CoGaMnPd (space group F-43m)
functional: r2SCAN
states at the Fermi level: 0.26 per eV per atom

Ca$_{3}$PdZn$_{8}$ (space group R-3m)
functional: r2SCAN
states at the Fermi level: 0.43 per eV per atom

ZnGa4Sn (space group C2/m)
functional: r2SCAN
states at the Fermi level: 0.37 per eV per atom

PPdY (space group P2$_{1}$/m)
functional: r2SCAN
states at the Fermi level: 0.11 per eV per atom

CScSeY (space group P-3m1)
functional: r2SCAN
states at the Fermi level: 0.020 per eV per atom

Y3Zn2In2 (space group C2/m)
functional: r2SCAN
states at the Fermi level: 0.61 per eV per atom

La6P5Te (space group C2/m)
functional: r2SCAN+rVV10
states at the Fermi level: 0.21 per eV per atom

HgSbAs (space group P3m1)
functional: r2SCAN+rVV10
states at the Fermi level: 0.27 per eV per atom

BaNb$_{7}$O$_{9}$ (space group P4/mmm)
functional: r2SCAN
states at the Fermi level: 0.21 per eV per atom

CoFe$_{2}$Si (space group Pmmm)
functional: r2SCAN
states at the Fermi level: 0.54 per eV per atom

OSSc$_{3}$ (space group Cmcm)
functional: r2SCAN
states at the Fermi level: 0.42 per eV per atom

κ-BRe$_{4}$Zr$_{9}$
functional: r2SCAN
states at the Fermi level: 0.67 per eV per atom

YIrAl (space group Pbcm)
functional: r2SCAN
states at the Fermi level: 0.57 per eV per atom

V6NiAu (space group Pm-3)
functional: r2SCAN
states at the Fermi level: 0.98 per eV per atom

Ca$_{5}$Ga$_{7}$Rh$_{12}$ (space group R-3m)
functional: r2SCAN
states at the Fermi level: 0.55 per eV per atom

Pd$_{2}$PtZn$_{3}$Zr$_{3}$ (space group P-62m)
functional: r2SCAN
states at the Fermi level: 0.57 per eV per atom

SrPdAgAs2 (space group P4/nmm)
functional: r2SCAN
states at the Fermi level: 0.28 per eV per atom

Au$_{4}$Mg$_{5}$Ni (space group P4/mmm)
functional: r2SCAN
states at the Fermi level: 0.30 per eV per atom

LaNi$_{3}$P$_{2}$ (space group C2/m)
functional: r2SCAN
states at the Fermi level: 0.75 per eV per atom

Ge$_{3}$S$_{2}$SeY$_{6}$ (space group C2/m)
functional: r2SCAN
states at the Fermi level: 0.16 per eV per atom

VPt3 (space group Pm-3m)
functional: r2SCAN
states at the Fermi level: 0.95 per eV per atom

BiSb$_{2}$Sc$_{4}$ (space group I-42d)
functional: r2SCAN
states at the Fermi level: 0.34 per eV per atom

La$_{2}$MgPt$_{3}$Si$_{4}$ (space group P-4m2)
functional: r2SCAN
states at the Fermi level: 0.33 per eV per atom

CaIr2Al2 (space group P4/nmm)
functional: r2SCAN
states at the Fermi level: 0.32 per eV per atom